{"compound": "Li3VS4", "space_group": "Pmn21", "method": "r2SCAN", "unit cell volume [Å³]": 330.7, "number of formula units Z": 2}
{"compound": "HfNb3N4", "space_group": "Pmmm", "method": "LDA", "unit cell volume (8 atoms) [Å³]": 84.23, "volume per atom [Å³]": 10.53}
{"compound": "K2PtSb2", "space_group": "Cmcm, no. 63", "method": "r2SCAN+rVV10", "unit cell volume (20 atoms) [Å³]": 682.8}
{"compound": "AuIrO2", "space_group": "P6_3/mmc, no. 194", "method": "r2SCAN", "unit cell volume (Z = 2) [Å³]": 105.4, "volume per atom [Å³]": 13.18}
{"compound": "K2RuBr2F4", "space_group": "C2/m, no. 12", "method": "r2SCAN", "unit cell volume (Z = 2) [Å³]": 400.3}
{"compound": "Na2DyReO6", "space_group": "P2_1/c, no. 14", "method": "r2SCAN", "unit cell volume [Å³]": 250.8, "number of formula units Z": 2}
{"compound": "SiSn", "space_group": "P3m1", "method": "PET-OMAD-S (machine-learned potential)", "unit cell volume (8 atoms) [Å³]": 215.0}
{"compound": "TlBa2ReO6", "space_group": "R-3, no. 148", "method": "r2SCAN", "unit cell volume (hexagonal axes, Z = 3) [Å³]": 508.2}
{"compound": "RuWCN", "space_group": "I4_1md, no. 109", "method": "r2SCAN", "unit cell volume (16 atoms) [Å³]": 170.7}
{"compound": "ordered InP0.5As0.5", "space_group": "P-4m2, no. 115", "method": "r2SCAN", "unit cell volume (8 atoms) [Å³]": 216.7, "volume per atom [Å³]": 27.09}
{"compound": "MgLaGa", "space_group": "P-62m, no. 189", "method": "PBE", "unit cell volume (9 atoms) [Å³]": 231.6}
{"compound": "LuCoPO", "space_group": "P4/nmm, no. 129", "method": "PBEsol", "unit cell volume (8 atoms) [Å³]": 107.3}